DFT results

compound & symmetry & system & functional & electron mobility parallel to the electric field (Monte Carlo) [cm² V⁻¹ s⁻¹] \\
\hline
BeAl2Se4 & I-42m & bands: hse06, direction: fastest, kelvin: 300, field: 100, length: 50 & ensemble Monte Carlo (on r²SCAN's valleys corrected by HSE06) & 250 \\